DFT results

Formula & Space group & Case & Method & Remark & Result \\
\hline
W2SnS5Te & Cm & sheet, 2 layers & DFT-r2SCAN & doubtful & surface EA 5.49 eV \\
Ti4TaCo3 & P4/mmm & +1.6% uniaxial strain along [110] & DFT-r2SCAN & - & lattice parameter a 3.010 angstrom; cell length c 12.43 angstrom; density 8.100 g cm⁻³; nearest-neighbor distance averaged over all atoms 2.580 angstrom; minimum first-shell coordination distance d$_{min}$ of Ti 2.523 angstrom; longest Ti bond length in the first coordination shell 3.010 angstrom \\